DFT results

At the PET-MAD-S 1.6 (machine-learned potential) level, CsKAgInCl6 [I-4m2] shows a cell volume V of 570.3 Å³ and a number of atoms in the cell of 20.
According to MACE-MPA-0 (machine-learned potential), Mg4TeO7 [F-43m] has a cell volume V of 655.9 Å³, a number of atoms in the cell of 48 and a volume per atom of 13.66 Å³.
At the r2SCAN+rVV10 level, monoclinic Cu<sub>2</sub>GeSSe<sub>2</sub> [Cc, monoclinic] shows a cell volume V (24 atoms) of 482.6 Å³.
According to r2SCAN meta-GGA, Ni8Rh [I4/mmm] has a cell volume V of 197.5 Å³ and a number of formula units Z of 2.
According to HISS, MgCdSe2 [Cm] has a cell volume V (16 atoms) of 436.5 Å³.
At the SevenNet-l3i5 (machine-learned potential) level, tetragonal Al<sub>2</sub>OSi [I-42d, tetragonal] shows a cell volume V of 219.1 Å³ and a number of atoms in the cell of 16.
According to DFT-LDA, antiperovskite Sr3SnO [Pm-3m] has a cell volume V (5 atoms) of 126.9 Å³.
According to DFT (PBEsol), tetragonal Br<sub>2</sub>Cl<sub>4</sub>HfNa<sub>2</sub> [I4/m, tetragonal] has a cell volume V of 507.6 Å³ and a number of atoms in the cell of 18.
At the r2SCAN meta-GGA level, CdHgZn2S4 [I-42m] shows a cell volume V of 359.4 Å³, a number of atoms in the cell of 16 and a volume per atom of 22.46 Å³.
According to DFT (PBEsol), tetragonal Ba<sub>2</sub>N<sub>2</sub>Zn [I4/mmm, tetragonal] has a cell volume V (10 atoms) of 219.1 Å³.
According to r2SCAN meta-GGA, monoclinic O<sub>8</sub>Sc<sub>2</sub>V<sub>3</sub> [C2/m, monoclinic] has a cell volume V (26 atoms) of 281.8 Å³.
At the r2SCAN+D3(BJ) level, tetragonal MoS<sub>12</sub>W<sub>3</sub> [P4, tetragonal] shows a cell volume V of 381.1 Å³ and a number of formula units Z of 1.
At the r2SCAN meta-GGA level, orthorhombic InLi<sub>5</sub>Se<sub>4</sub> [Pmmn, orthorhombic] shows a cell volume V (Z = 2) of 443.8 Å³.
According to r2SCAN meta-GGA, monoclinic BeCl<sub>3</sub>Tl [C2/m, monoclinic] has a cell volume V (20 atoms) of 504.9 Å³.
At the HSE12 level, orthorhombic Rh<sub>5</sub>W<sub>3</sub> [Amm2, orthorhombic] shows a cell volume V (16 atoms) of 225.4 Å³.
According to DFT (PBE), PaAs2 [P4/nmm] has a cell volume V of 131.5 Å³, a number of atoms in the cell of 6 and a volume per atom of 21.91 Å³.